Calculated properties

formula	symmetry	system	theory	remark	result
CdHgSe2	P3m1	-	PBEsol	without LO-TO splitting	highest-frequency Γ mode without LO–TO splitting 181 1/cm
orthorhombic Bi1 Cu1 Se2	Pnma	-	r²SCAN+D4	-	magnetic moment 0.00 Bohr magnetons per atom
rhombohedral Cd1 Pb1 Te2	R3m	2D slab, 2 ML	PBE+D3(BJ)	-	cleavage energy 0.35 J/m^2
tetragonal Ag1 Ru2 Ti1	I-4m2	-	PBEsol	-	formation energy 0.06 eV atom⁻¹
orthorhombic ordered CdSe$_{0.5}$S$_{0.5}$	Pmc2$_1$	-	r2SCAN	-	magnetic moment 0.00 Bohr magnetons per atom
monoclinic Al2 N5 Sc2 Y1	Cm	-	PBE	-	calculated minimum direct band gap 1.462 eV
Mg2Zr	I4/mmm	-	r2SCAN	the magnetic order is undecided	maximum local magnetic moment 0.56 μ_B; abs(P(E$_F$)) 0.0 %
hexagonal molybdenum diselenide (MoSe$_2$)	P-6m2	temperature: 300, bands: hse06, doping: 19	Boltzmann transport with scattering in proportion to the density of states (r²SCAN's bands fitted to HSE06's, with spin-orbit coupling)	-	S (n$_e$ = 10¹⁹ cm⁻³, T = 300 K, τ⁻¹ ∝ DOS) -269 μV K⁻¹; thermoelectric power for 10¹⁹ holes/cm³ at 300 K in the DOS scattering model 231 μV K⁻¹